First-principles data

- ordered Mg$_{2}$W$_{1.5}$Mo$_{1.5}$O$_{8}$ (P3m1, #156), temperature: 300: hybrid DFT (HSE06) lattice thermal conductivity in its best direction at 300 K by the Boltzmann equation in HSE06 20.35 W/(m K), mean lattice thermal conductivity with one isotope of each element at 300 K by the Boltzmann equation in HSE06 16.75 W/(m K), share of the heat-carrying phonons' scattering that is by four-phonon collisions at 300 K by the Boltzmann equation in HSE06 1.6 %, free path beyond which half of the heat is carried at 300 K by the Boltzmann equation in HSE06 80.0 nm, lattice thermal conductivity along a at 300 K by the Boltzmann equation in HSE06 20.35 W/(m K), lattice thermal conductivity along b at 300 K by the Boltzmann equation in HSE06 20.35 W/(m K)
- BaCaAs2 (P-6m2): hybrid DFT (HSE06) calculated band gap 0.5 eV
- Ba2NiUS5 (Cmc21): r²SCAN+rVV10 mean Bader basin volume (Ba) 25.8 Å³, mean Bader basin volume (Ni) 13.0 Å³, mean Bader basin volume (U) 19.4 Å³, mean Bader basin volume (S) 29.0 Å³
- YTa3O9 (P1): DFT (r2SCAN) electron density of states mass 1.3 m_e, effective density of conduction states at 300 K 3.5e+19 per cm³, distance to the next conduction band 0.07 eV, hole mass 7.6 m_e, hole density of states mass 12 m_e, effective density of valence states at 300 K 1.1e+21 per cm³